Q: What does DFT-r2SCAN give for HgO (P3221)?
A: The cell volume is 100.7 Å³ and the number of atoms in the cell is 6.

Task: estimate the DFT-PBEsol result for Hf3GeO8 (C2/m).
Answer: cell volume 277.8 Å³, number of formula units Z 2 and volume per atom 11.58 Å³

Q: What does DFT-r2SCAN give for PtRuNi2Si2 (P4mm)?
A: The cell volume is 73.89 Å³, the number of formula units Z is 1 and the volume per atom is 12.32 Å³.

Task: estimate the DFT-r2SCAN result for lead diselenide (I4/mcm).
Answer: cell volume 327.4 Å³, number of atoms in the cell 12 and volume per atom 27.28 Å³

Task: estimate the DFT-HSE06 result for Al5N3As2 (C2).
Answer: cell volume 285.0 Å³ and number of formula units Z 2

Task: estimate the DFT-PBE result for RuNiCu (I4mm).
Answer: cell volume (6 atoms) 74.12 Å³ and volume per atom 12.35 Å³

Task: estimate the DFT-r2SCAN result for BaSrHgGe (F-43m).
Answer: cell volume (Z = 4) 513.5 Å³

Q: What does DFT-r2SCAN give for Sc5Pt4Sn (P4/mmm)?
A: The cell volume (10 atoms) is 187.9 Å³ and the volume per atom is 18.79 Å³.

Task: estimate the DFT-HSE06 result for Ca2Zn3TeS4 (I-4m2).
Answer: cell volume 513.8 Å³, number of formula units Z 2 and volume per atom 25.69 Å³

Q: What does DFT-HSE06 give for chalcopyrite silver indium selenide?
A: The cell volume is 452.5 Å³ and the number of atoms in the cell is 16.

Q: What does DFT-PBEsol give for FeWF6 (Fm-3m)?
A: The cell volume (32 atoms) is 503.7 Å³.

Q: What does HSEsol+SOC give for Nb6AgPd3 (Amm2)?
A: The cell volume (Z = 2) is 329.4 Å³.